Calculated properties

With r2SCAN, we obtain for Cr₃Al₂B₂ (space group Cmmm) (remark: not the ground state) a maximum first-shell bond length around aluminum of 2.258 angstrom.